First-principles data

We ran PET-OMat-S (machine-learned potential) on Cd₈S₇Se (space group P3m1, trigonal) and found that its volume of the conventional unit cell is 425.5 Å³ and its number of formula units Z is 1.

When TaWC2 (space group P3m1) is calculated with DFT-LDA, the volume of the conventional unit cell is 52.04 Å³ and the number of atoms in the cell is 4.

We ran r²SCAN on V₃TiC₃ (space group R3m, rhombohedral) and found that its volume of the conventional unit cell (hexagonal axes, Z = 3) is 214.9 Å³ and its volume per atom is 10.23 Å³.

When beta-NaFeO2-type zinc germanium dinitride is calculated with GGA-PBE, the volume of the conventional unit cell (16 atoms) is 188.4 Å³ and the volume per atom is 11.78 Å³.

When higher manganese silicide Mn₁₅Si₂₆ is calculated with HSEsol, the volume of the conventional unit cell (Z = 4) is 1955 Å³.

We ran GFN1-xTB (tight binding) on ZrSi₅C₄Ge₂ (space group Pmm2, orthorhombic) (remark: doubtful: it relaxed to a cell whose proportions differ from the given one's by over 8%) and found that its volume of the conventional unit cell is 180.5 Å³, its number of atoms in the cell is 12 and its volume per atom is 15.04 Å³.

We ran r²SCAN on V₁₂Ta₄Ge₃C₁₂As₃ (space group Pmm2, orthorhombic) and found that its volume of the conventional unit cell is 397.8 Å³ and its number of atoms in the cell is 34.

When V₃Mg₂Cu₂KO₁₂ (space group C2/c, monoclinic) is calculated with r²SCAN, the volume of the conventional unit cell is 979.2 Å³ and the number of formula units Z is 4.

We ran MACE-MPA-0 (machine-learned potential) on MoPt2 (space group I4/mmm) and found that its volume of the conventional unit cell is 95.63 Å³ and its number of formula units Z is 2.

When Ca2SnPI3 (space group P4/mmm) is calculated with rev-vdW-DF2, the volume of the conventional unit cell is 234.6 Å³, the number of atoms in the cell is 7 and the volume per atom is 33.52 Å³.

When K2Ge2Se5 (space group P21/m) is calculated with GGA-PBE, the volume of the conventional unit cell (36 atoms) is 1247 Å³ and the volume per atom is 34.63 Å³.

We ran r2SCAN+U on CeB2O4Br (space group P-1) and found that its volume of the conventional unit cell (Z = 2) is 223.0 Å³.

When Ru₂NdO₅ (space group Pnma, orthorhombic) is calculated with HSE, the volume of the conventional unit cell is 367.0 Å³ and the number of formula units Z is 4.

We ran SCAN on TaYN₂O (space group Fmm2, orthorhombic) and found that its volume of the conventional unit cell is 494.8 Å³, its number of atoms in the cell is 40 and its volume per atom is 12.37 Å³.

We ran r²SCAN on CoLi₅N₂ (space group Pmmm, orthorhombic) and found that its volume of the conventional unit cell (Z = 1) is 84.72 Å³.

We ran r²SCAN on Zr₁₂CoCd₂Ca₉O₃₆ (space group P1, triclinic) and found that its volume of the conventional unit cell is 805.2 Å³ and its number of atoms in the cell is 60.

We ran GGA-PBE on Cu₃AgSiS₄ (space group P4̄3m, cubic) and found that its volume of the conventional unit cell (9 atoms) is 160.6 Å³.

When InSc₃Mg (space group Cmcm, orthorhombic) is calculated with PET-OMat-S (machine-learned potential), the volume of the conventional unit cell (20 atoms) is 463.6 Å³ and the volume per atom is 23.18 Å³.

When ordered W₀.₅Mo₀.₅Si₂ (space group P4/mmm, tetragonal) is calculated with r²SCAN, the volume of the conventional unit cell (6 atoms) is 80.34 Å³.

When Ga₂Ag₂ScZr (space group C2/m, monoclinic) is calculated with PET-OMat-S (machine-learned potential), the volume of the conventional unit cell is 224.2 Å³, the number of formula units Z is 2 and the volume per atom is 18.69 Å³.

When CaSn2S3 (space group I4/mmm) is calculated with PET-OMAD-S (machine-learned potential), the volume of the conventional unit cell (Z = 2) is 280.7 Å³.

When rh-indium sesquioxide is calculated with RPBE, the volume of the conventional unit cell (hexagonal axes, Z = 6) is 416.3 Å³.

We ran SevenNet-l3i5 (machine-learned potential) on ThBiSe (space group P4/nmm) and found that its volume of the conventional unit cell is 172.0 Å³, its number of atoms in the cell is 6 and its volume per atom is 28.67 Å³.

When ThRh2Zn2 (space group I4/mmm) is calculated with GGA-PBE, the volume of the conventional unit cell (Z = 2) is 182.6 Å³.